Simulation summary

| Crystal | Symmetry | Case | Theory | Remark | Result |
|---|---|---|---|---|---|
| Sr2Zn(OH)6 | P2_1/c, No. 14 | - | r2SCAN with spin–orbit coupling | - | magnitude of the valence-band spin splitting 0.00 meV; VB spin-splitting coefficient α 0.00 eV Å; conduction band spin-splitting energy 0.00 meV; conduction-band spin-splitting coefficient α 0.00 eV Å |
| sapphire (Al2O3) | - | germanium incorporated on the aluminum sublattice (GeAl) | r2SCAN with HSE06 band edges | - | unpaired-spin count for q = +1 0.00; unpaired-spin count for q = -1 0.00; unpaired-spin count for q = -2 1; unpaired-spin count for q = -3 0.00 |
| amorphous Hf87Al8Si5 oxide | - | - | r2SCAN+rVV10 | a learned potential made the glass | gravimetric density 8.765 g/cm³; modulus of elasticity in tension 152.701 GPa; avg. CN of cations 6.179; average nearest-neighbor bond length 2.075 Å; energy of formation from the elements -3.650 eV atom⁻¹ |
| zirconium rhodium boride ZrRh3B | Pm-3m, No. 221 | palladium incorporated on the rhodium sublattice (PdRh), 1 in 24 | DFT (PBEsol) | - | ΔE_sub 0.85 eV |
| C2/m Al2O3(100) on P4/mmm TiAl(001) | - | - | r2SCAN+rVV10 | carriers leaked into the film; this method missed its lab check | out-of-plane ε∞ of the film 3.02 |
| LaMoO4 | P4/nbm | - | r2SCAN+U | - | formation energy per atom -2.84 eV atom⁻¹ |
| NpSe4Cl6 | P-1, No. 2 | - | r2SCAN+rVV10 | - | magnitude of the Np spin magnetic moment with spin-orbit coupling 2.68 μ_B; net spin magnetisation including spin-orbit coupling 2.87 μB per formula unit |
| La3MnGa3 | C2/m | - | DFT (r2SCAN) | - | principal EFG component Vzz at the Mn site -0.94 ×10²¹ V/m²; EFG asymmetry (Mn) 0.37; Mn quadrupolar coupling magnitude 7.53 MHz; position of the highest-frequency peak in the manganese NQR spectrum 2.20 MHz |
| Ni-Ir compound Ni13Ir3 | Amm2, No. 38 | - | DFT (r2SCAN) | - | bulk modulus B0 234 GPa |
| Y3HgC | Imma | - | DFT (r2SCAN) | - | volumetric mass density 6.84 g/cm³; energy relative to the most stable decomposition products -55 meV atom⁻¹; energy of cohesion 4.65 eV atom⁻¹; density of states at the Fermi level 0.69 per eV per atom |
| rhombohedral Bi2Se3(0001) on top of cubic BaSnO3(100) | - | - | r2SCAN+rVV10 | - | work of interfacial separation 0.399 J/m2; shortest nearest-neighbor distance across the interface 2.96 Å; interface dipole -0.356 eV |
| M-YTaO4 | C2/c, No. 15 | at 600 K | DFT (r2SCAN) | - | ω at 50% κph accumulation 75 cm-1; ω at 90% κph accumulation 392 cm-1 |